| Compound | Symmetry | Method | Result |
|---|---|---|---|
| BiPtMgLi | F4̄3m, cubic | HSE06 hybrid DFT | volume of the conventional unit cell 291.4 Å³; number of atoms in the cell 16 |
| Hf | Fm-3m | AM05 | volume of the conventional unit cell 86.41 Å³; number of atoms in the cell 4 |
| Ir8Ni | I4/mmm | DFT-LDA | volume of the conventional unit cell 243.2 Å³; number of formula units Z 2; volume per atom 13.51 Å³ |
| ordered Mg₀.₅Cd₀.₅Se₀.₅Te₀.₂₅S₀.₂₅ | P1, triclinic | DFT-LDA | volume of the conventional unit cell 214.5 Å³; number of atoms in the cell 8; volume per atom 26.81 Å³ |